Computed values

magnesium zinc telluride Mg2ZnTe3 in Cc, #9
functional: AM05
cell volume per atom: 31.9 Å3/atom

ordered SnSe0.2Te0.8 in R-3m, #166
functional: MACE-MPA-0 (machine-learned potential)
cell volume per atom: 31.6 Å3/atom

tantalum molybdenum boride TaMoB in Cmcm, #63
functional: r²SCAN+rVV10+SOC
cell volume per atom: 12.7 Å3/atom

B5P2AsBi2 in C2
functional: HSE06
cell volume per atom: 14.9 Å3/atom

lithium barium protactinium selenide LiBaPaSe3 in P21/m, #11
functional: r²SCAN+rVV10
cell volume per atom: 27.4 Å3/atom

intermetallic V4Ru5Zn in P4/mmm, #123
functional: r2SCAN
cell volume per atom: 13.4 Å3/atom

Hg2ZnSTe2 in P3m1, #156
functional: PBEsol
cell volume per atom: 29.0 Å3/atom

sodium magnesium mercury fluoride Na2MgHgF6 in R3, #146, -1% uniaxial strain along [1-100]
functional: PBEsol
cell volume per atom: 13.4 Å3/atom